[r²SCAN] Sc₃Mn₄Al₄ [Immm]: unit cell volume = 399.3 Å³, number of atoms in the cell = 22
[PBEsol] TaNb₃S₁₀ [P1]: unit cell volume = 283.6 Å³, number of formula units Z = 1, volume per atom = 20.25 Å³
[PET-MAD-S 1.6 (machine-learned potential)] LiSi₂As₃ [Imm2]: unit cell volume = 258.8 Å³, number of atoms in the cell = 12
[r²SCAN+rVV10] Zr6FeCo5 [Cmmm]: unit cell volume = 391.6 Å³, number of formula units Z = 2
[BEEF-vdW] MgCuZn₂Se₄ [I4̄2m]: unit cell volume (16 atoms) = 388.8 Å³, volume per atom = 24.30 Å³
[HISS+SOC] CaB₂HfO₆ [R3̄c]: unit cell volume (hexagonal axes) = 677.7 Å³, number of atoms in the cell = 60
[r²SCAN] K2TeS2 [Imm2]: unit cell volume = 296.3 Å³, number of atoms in the cell = 10
[MACE-MPA-0 (machine-learned potential)] CoFe [R3̄m]: unit cell volume (hexagonal axes) = 69.49 Å³, number of atoms in the cell = 6, volume per atom = 11.58 Å³
[PBEsol] B2 HfCo [Pm-3m] (remark: not the ground state): unit cell volume (2 atoms) = 30.12 Å³
[r²SCAN] TaMo₄ [P1̄]: unit cell volume (Z = 1) = 80.20 Å³
[r²SCAN] ScCuSn [P63mc]: unit cell volume = 114.4 Å³, number of atoms in the cell = 6
[r²SCAN+rVV10] CaCoOS [P6₃mc]: unit cell volume = 131.2 Å³, number of atoms in the cell = 8
[r²SCAN] B3 MgO: unit cell volume (8 atoms) = 94.69 Å³
[r²SCAN] LiZnP [F-43m]: unit cell volume (Z = 4) = 185.8 Å³, volume per atom = 15.48 Å³
[PBE] NdB₆ [Pm3̄m]: unit cell volume (7 atoms) = 70.56 Å³
[r²SCAN] Re3BeAlSi4 [Cm]: unit cell volume (18 atoms) = 228.1 Å³
[PBEsol] Ba₃STe₂ [P3̄m1]: unit cell volume (6 atoms) = 230.4 Å³
[PBEsol] Rb₂BaZn₂S₄ [P1]: unit cell volume (Z = 2) = 505.0 Å³, volume per atom = 28.06 Å³
[PBEsol] Au2NiSn [P4/nmm]: unit cell volume = 130.6 Å³, number of atoms in the cell = 8
[revPBE+D3(BJ)] β-Sn₃N₄ [P6₃/m]: unit cell volume (Z = 2) = 240.1 Å³
[OFR2] Y₄AsBiSb₂ [Cmmm]: unit cell volume = 448.2 Å³, number of formula units Z = 2
[PBE] Li₈PbO₆ [R3̄]: unit cell volume (hexagonal axes) = 435.5 Å³, number of atoms in the cell = 45
[r²SCAN] HfNi6Si [P4/mmm]: unit cell volume = 91.92 Å³, number of formula units Z = 1
[r²SCAN] Li₂B₄O₇ [C2]: unit cell volume = 250.6 Å³, number of formula units Z = 2
[r²SCAN] wurtzite GaAs [P6₃mc]: unit cell volume (4 atoms) = 91.00 Å³
[r²SCAN+rVV10] La₃₂RuBi₁₅Sb₁₆ [Pm3̄m]: unit cell volume = 2256 Å³, number of formula units Z = 1
[r²SCAN+rVV10] Cs₃Nb₂Cl₉ [P6₃/mmc]: unit cell volume (Z = 2) = 809.2 Å³
[r²SCAN] PbHfO₃ [C2/m]: unit cell volume = 290.2 Å³, number of atoms in the cell = 20
[PBEsol] Y₂IrSi [Amm2]: unit cell volume = 170.3 Å³, number of formula units Z = 2
[r²SCAN+rVV10] Pb₄GeTeS₄ [R3̄m]: unit cell volume (hexagonal axes) = 787.2 Å³, number of formula units Z = 3
[MEAM (force field)] CoCu [Fd3̄m]: unit cell volume = 371.5 Å³, number of atoms in the cell = 32
[r²SCAN] Ce₂AsO₂ [P3̄m1]: unit cell volume (Z = 1) = 94.70 Å³, volume per atom = 18.94 Å³